Simulation summary

r2SCAN+rVV10 predicts that amorphous 43.9Ta₂O₅·56.1SiO₂ (remark: a learned potential made the glass) has a density of 5.426 g/cm³, a Young's modulus of 77.921 GPa, a mean coordination of the cations of 4.870, a mean bond length of 1.834 Å and a formation energy of -2.990 eV/atom.

r2SCAN meta-GGA predicts that HfZrMoCu (P4mm, #99) has a density of 10.04 g/cm³, a mean distance to the nearest neighbour of 2.836 Å, a lattice constant a of 3.350 Å, a lattice constant c of 6.330 Å and a mean distance from the Cu site to its 14 nearest neighbours of 3.044 Å.